With PBEsol+DMFT, we obtain for trigonal NbPtS3Se (#156) an electronic heat capacity coefficient γ of 6.702 mJ/(mol K²).